Within r2SCAN+rVV10, triclinic F₂₄H₄NRhZn₄Zr₃ in P1, triclinic is found to have a unit-cell volume (37 atoms) of 476.6 Å³.
tetragonal Al₄CuRu in P4/mmm, tetragonal was studied in GGA-PBE, where its cell volume equals 102.6 Å³ and its number of atoms in the cell equals 6.
B2 InPd was studied in r2SCANh, where its volume of the conventional unit cell equals 34.64 Å³, its number of atoms in the cell equals 2 and its volume per atom equals 17.32 Å³.
Within SevenNet-0 (machine-learned potential), orthorhombic HfO₂ in Pbca, orthorhombic is found to have a unit cell volume (Z = 8) of 279.6 Å³ and a volume per atom of 11.65 Å³.
Within PET-OMAD-S (machine-learned potential), rhombohedral AlInN₂ in R3m, rhombohedral is found to have a cell volume V (hexagonal axes, 12 atoms) of 154.9 Å³.
Within r²SCAN, orthorhombic Hf₂PPd in Cmcm, orthorhombic is found to have a conventional cell volume of 296.6 Å³, a number of atoms in the cell of 16 and a volume per atom of 18.54 Å³.
Within r²SCAN, rhombohedral La₅Mg in R32, rhombohedral is found to have a unit cell volume (hexagonal axes, 18 atoms) of 626.4 Å³ and a volume per atom of 34.80 Å³.
Within r²SCAN, monoclinic Ac₂LiO₆Ta in P2₁/m, monoclinic is found to have a conventional cell volume (20 atoms) of 281.8 Å³.
Within r²SCAN, tetragonal AlPSr in P4/nmm, tetragonal is found to have a unit cell volume (Z = 2) of 163.2 Å³ and a volume per atom of 27.19 Å³.
Within HISS, tetragonal Au₂CaSi₂ in I4/mmm, tetragonal is found to have a volume of the unit cell (10 atoms) of 187.6 Å³.
Within r2SCAN+rVV10, LiH5TeO6 in Pc is found to have a unit cell volume (Z = 2) of 213.5 Å³.
Within GFN1-xTB (tight binding), alpha-Ge is found to have a unit cell volume (8 atoms) of 195.1 Å³ and a volume per atom of 24.38 Å³.
Within PET-OMat-S (machine-learned potential), orthorhombic AuCuZn₂ in Pmmn, orthorhombic is found to have a volume of the unit cell (8 atoms) of 116.9 Å³.
Within r²SCAN, orthorhombic Ge₈Ru₁₅Ti₉ in Amm2, orthorhombic is found to have a conventional cell volume of 888.3 Å³ and a number of formula units Z of 2.
orthorhombic MoNb₂ReS₈ in Pmm2, orthorhombic was studied in GFN1-xTB (tight binding) (remark: doubtful: it relaxed to a cell whose proportions differ from the given one's by over 8%), where its cell volume (12 atoms) equals 200.1 Å³.
Within vdW-DF2, hexagonal AlAu₂Zr in P6₃/mmc, hexagonal is found to have a cell volume V (8 atoms) of 163.3 Å³ and a volume per atom of 20.41 Å³.
Zr2CrTi2Mn in Cmcm was studied in HISS (remark: doubtful: it relaxed to a cell whose proportions differ from the given one's by over 8%), where its unit cell volume (24 atoms) equals 407.4 Å³.
Within r²SCAN, tetragonal TiYZn₂ in P4/mmm, tetragonal is found to have a cell volume of 75.16 Å³ and a number of atoms in the cell of 4.
Within GGA-PBEsol, alpha-Fe is found to have a unit cell volume of 21.64 Å³, a number of atoms in the cell of 2 and a volume per atom of 10.82 Å³.
Within r²SCAN, monoclinic In₂Sr₂Zn in C2/m, monoclinic is found to have a unit cell volume of 607.2 Å³ and a number of formula units Z of 4.
Within GGA-PBEsol, Sc4IrCoPt2 in R-3m is found to have a cell volume V (hexagonal axes, 24 atoms) of 393.5 Å³.
cubic CuY in Pm-3m, cubic was studied in LAK, where its unit-cell volume equals 43.97 Å³ and its number of formula units Z equals 1.
Within Stillinger-Weber (force field), 8H-SZn is found to have a cell volume V of 315.9 Å³ and a number of formula units Z of 8.
Within r2SCAN+rVV10, tetragonal InMg₂N₄V in I-42m, tetragonal is found to have a cell volume (Z = 2) of 203.5 Å³ and a volume per atom of 12.72 Å³.